Crystal  Space group  Functional  E_hull [meV/atom]  E_coh [eV atom⁻¹]  D_calc [g/cm3]  Energy of formation including the spin-orbit interaction [eV atom⁻¹]
Pb4La3BiO14  C2  r2SCAN meta-GGA  0.0  4.99  8.36  -1.961
Na3Y3PaSe8  R-3m  r2SCAN+rVV10  23  4.89  4.92  -1.900